Computed values

[r2SCAN+rVV10] MgNiGe in P4/nmm: total magnetic moment = 0.00 μB per formula unit
[PBE+U] LiBiV2O7 in P21: magnetic moment = 0.00 μB/formula unit
[r²SCAN] Ca5Cu2S4 in R-3m: magnetic moment per formula unit = 0.00 μB
[r²SCAN] Sn7NbS12 in Pm (remark: the magnetic order is undecided): total magnetic moment per formula unit = 1.0 μB
[GGA-PBE] Al4CO4 in Cmc21: total magnetic moment per formula unit = 0.00 μB
[r²SCAN] MgF2 in P42/nmc: magnetic moment = 0.00 μB per formula unit
[r²SCAN] Th2Cu7Ga3 in P2/m: magnetic moment per formula unit = 0.00 μB
[r²SCAN] CoNi5Al2 in I4/mmm: net magnetic moment = 2.98 μB per formula unit
[r²SCAN] ScLaCrGa6 in F-43m (remark: another spin order may be lower): magnetic moment = 2.27 μB/formula unit
[r²SCAN] Cd2CuP2O8 in P-1 (remark: other calculations of this phase find no net moment): M_tot per f.u. = 1.00 μB
[r2SCAN+rVV10] ZnInAlS4 in I-4: magnetic moment = 0.00 μB per formula unit
[HSEsol] Sr32HfV7N32 in P1 (remark: the magnetic order is undecided): magnetic moment per formula unit = 1.00 μB
[r2SCANh] LiRhS2 in P-3m1: total magnetic moment = 0.00 μB/formula unit
[HSE] CsRbAl6Ge2Sb4 in Pmn21: magnetic moment per formula unit = 0.00 μB
[rev-vdW-DF2] Cs2BaTiSe5 in P21: magnetic moment per formula unit = 0.00 μB
[GGA-PBEsol] Pb2MnVO6 in Pmm2 (remark: another spin order may be lower): M_tot per f.u. = 3.55 μB
[HSE] Cu2CoGeTe4 in I-42m (remark: not the ground state): total spin moment = 2.99 μB per formula unit
[r²SCAN] Rh2CdIn in R-3m: M_tot per f.u. = 0.00 μB
[r²SCAN] Sr2FeIrO6 in P-1: magnetic moment = 7.0 μB per formula unit
[r2SCAN+rVV10] NiPbF6 in R-3 (remark: other calculations of this phase find no net moment): net moment per formula unit = 2.0 μB
[RPBE] Rb2CuCl4 in Cmce: magnetic moment = 1.00 μB per formula unit
[r²SCAN] Ba2TaW3N9 in P63/m: net moment per formula unit = 0.00 μB
[DFT-LDA] Cu4P6N12O in I-43m (remark: another spin order may be lower): net magnetic moment = 3.53 μB/formula unit
[r2SCANh] BaCa7Ge16O40 in Cm: magnetic moment = 0.00 μB per formula unit